Computed values

[r2SCAN+rVV10] La₄GeS₃ [I4/mmm]: interband ε2 at 3 eV = 5.6, interband ε2 at 5 eV = 4.5
[MVS] Rb₃NbSe₃Te [R3m], neutral niobium self-interstitial, 32-atom cell: computed largest eigenvalue gap in the neighborhood of the Fermi level = 0.889 eV, computed E_LUMO − E_HOMO = 0.369 eV